{"compound": "orthorhombic TiFe2O5", "space_group": "Cmcm, No. 63", "method": "HSE06 (on a learned potential's structures, which DFT didn't relax again where its forces were small, with any size correction from that potential's own relaxations, and in HSE06's lattice)", "HSE06 diffusion barrier for interstitial copper along the most favourable path [eV]": 0.581}